Calculated properties

- PdNi3Sr2Sb4 in P-4m2: r2SCAN energy of formation -0.64 eV/atom
- BiGa2S4 in P4/nnc: r2SCAN density 4.53 g/cm³, energy above competing phases -34 meV/atom, cohesive energy 3.54 eV/atom